hybrid DFT (HSE06) run on Bi2O3 in Fdd2 finished: computed bandgap energy = 2.93 eV; vs experiment: Bi2O3 (phase not stated): band gap = 2.8 eV (n-type)
hybrid DFT (HSE06) run on Mg2ScSe3 in C2/m finished: computed bandgap energy = 0.46 eV
hybrid DFT (HSE06) run on CaHAsO4 in #13 finished: computed bandgap energy = 5.57 eV
HSE06+D3(BJ) run on C5H5ClISb in #11 finished: computed bandgap energy = 2.00 eV
hybrid DFT (HSE06) run on Li3CeSb2 in #164 finished: computed bandgap energy = 0.50 eV
DFT (PBEsol) run on Y2PdAg(110) surface in #123, film thickness 9.9 Å finished: computed bandgap energy = 0.00 eV
hybrid DFT (HSE06) run on Pb3MgTa2O9 in P-3m1 finished: computed bandgap energy = 3.74 eV
hybrid DFT (HSE06) run on C20H16Cl2N4O8Pt in #2 finished: computed bandgap energy = 3.44 eV
DFT (r2SCAN) run on ordered Ni3Ga0.75Al0.25 in #123 finished: computed bandgap energy = 0.00 eV
r²SCAN+rVV10 run on AgInSn in #160 finished: computed bandgap energy = 0.00 eV
hybrid DFT (HSE06) run on FrRbAu4P2 in #119 finished: computed bandgap energy = 1.58 eV
DD-r²SCANH run on ScAl6GaAs8 in #156 finished: computed bandgap energy = 1.72 eV